crystal; symmetry; theory; result
cubic Pr-Zr-Ni-Bi compound Pr7ZrNi8Bi8; F-43m; DFT-HSE06; unit cell volume (96 atoms) 2273 Å³
tetragonal ordered Sc0.4In0.2Ga0.4N; I4mm; DFT-PBEsol; "unit cell volume 217.3 Å³; number of atoms in the cell 20"
tetragonal Ru-Ni compound RuNi; P4/mmm; PW91; "unit cell volume 24.76 Å³; number of formula units Z 1"
monoclinic copper zinc oxide (CuZn9O10); Cm; r2SCAN+U+rVV10; "unit cell volume (Z = 2) 467.6 Å³; volume per atom 11.69 Å³"
rhombohedral Pr-Pt compound Pr3Pt2; R-3; r2SCAN+rVV10; unit cell volume (hexagonal axes, Z = 9) 1202 Å³
orthorhombic Ba-Sn-Bi compound Ba2SnBi2; Ibam; DFT-r2SCAN; unit cell volume (Z = 4) 850.7 Å³
geikielite (MgTiO3); R-3; PET-MAD-S 1.6+D3(BJ) (machine-learned potential); "unit cell volume (hexagonal axes) 303.1 Å³; number of formula units Z 6; volume per atom 10.10 Å³"
Ti2Ta2AgCu5; P4mm; PET-OMat-S (machine-learned potential); unit cell volume (10 atoms) 148.3 Å³
stishovite (SiO2); P42/mnm; PET-MAD-S 1.6 (machine-learned potential); unit cell volume (6 atoms) 46.75 Å³
rhombohedral ordered MoS1.75Te0.25; R3m; BLYP; unit cell volume (hexagonal axes, 36 atoms) 756.1 Å³
orthorhombic Ce-Ir-Al compound Ce2Ir3Al9; Cmcm; DFT-r2SCAN; "unit cell volume 949.8 Å³; number of atoms in the cell 56; volume per atom 16.96 Å³"
tetragonal strontium lead tungsten oxide (SrPbW2O8); I-4; DFT-HSE06; unit cell volume (Z = 2) 362.3 Å³
SnSeS; P1; MACE-MPA-0+D3(BJ) (machine-learned potential); unit cell volume (Z = 3) 214.3 Å³
orthorhombic Ce-Ir-Cd compound CeIrCd2; Cmcm; DFT-r2SCAN; "unit cell volume 349.1 Å³; number of atoms in the cell 16"
rhombohedral sodium molybdenum selenide (Na4MoSe5); R-3m; DFT-r2SCAN; "unit cell volume (hexagonal axes) 684.3 Å³; number of atoms in the cell 30; volume per atom 22.81 Å³"
tetragonal Y-Cu compound Y9Cu; P4/mmm; DFT-r2SCAN; "unit cell volume 618.2 Å³; number of atoms in the cell 20"
trigonal W2SnSe4Te2; P3m1; rVV10; "unit cell volume (Z = 1) 224.2 Å³; volume per atom 24.92 Å³"
tetragonal copper niobium antimonide (CuNb2Sb3); P-4m2; DFT-r2SCAN; "unit cell volume 119.0 Å³; number of formula units Z 1"
hexagonal Sr-Pt-Al-Ga compound Sr2PtAl2Ga; P-6m2; OFR2; "unit cell volume (Z = 1) 150.8 Å³; volume per atom 25.14 Å³"
CdZn3Te4; I-42m; DFT-r2SCAN; "unit cell volume 481.8 Å³; number of atoms in the cell 16; volume per atom 30.11 Å³"
tetragonal Pd-Pt-Ga compound Pd5Pt4Ga4; I4/m; DFT-r2SCAN; "unit cell volume 385.1 Å³; number of atoms in the cell 26"
tetragonal Cr-Rh-Ni compound Cr4Rh4Ni5; I4/m; DFT-PBEsol; unit cell volume (26 atoms) 303.7 Å³
rhombohedral Zn7Se2Te5; R3m; PET-OMat-S (machine-learned potential); unit cell volume (hexagonal axes, Z = 3) 1170 Å³
Cd2SeS; P4/mmm; r2SCAN+D4; "unit cell volume 85.97 Å³; number of formula units Z 1"
monoclinic cesium rubidium gold antimonide (Cs3RbAu2Sb2); Pm; DFT-r2SCAN; "unit cell volume 332.8 Å³; number of formula units Z 1"
monoclinic GaIn2P2Sb; Cm; DFT-r2SCAN; "unit cell volume 318.4 Å³; number of atoms in the cell 12"
monoclinic magnesium cadmium iodide (Mg2CdI6); C2/m; HSE06+D3; unit cell volume (18 atoms) 650.7 Å³
tetragonal scandium titanium zinc nitride (Sc2TiZnN); P4/mmm; PET-OMat-S (machine-learned potential); unit cell volume (Z = 1) 79.75 Å³
Ca8Mn5Ti3O24; P4/mmm; r2SCAN+U; "unit cell volume 431.2 Å³; number of atoms in the cell 40; volume per atom 10.78 Å³"
tetragonal hafnium tin oxide (HfSnO4); I41/amd; MACE-MPA-0+D3(BJ) (machine-learned potential); unit cell volume (Z = 4) 317.2 Å³
orthorhombic Ba2SnO4 (barium orthostannate); Pbam; vdW-DF3-opt2; unit cell volume (Z = 2) 235.3 Å³
CdHfN2; P3m1; B3PW91; "unit cell volume 54.48 Å³; number of formula units Z 1; volume per atom 13.62 Å³"